Th4La3N7(11-20) surface in R3, #146 / r2SCAN / surface energy 1.35 J/m2
Sn2NiBa in R-3m, #166 / MACE-MPA-0 (machine-learned potential) (remark: without LO-TO splitting) / top optical phonon 140 cm-1
La2O in P4/mmm, #123 / r2SCAN / resistivity times mean free path along worst axis 9.70 ×10⁻¹⁶ Ω m²
IrCo5 in C2/m, #12 / r2SCAN / volume 11.7 Å³/atom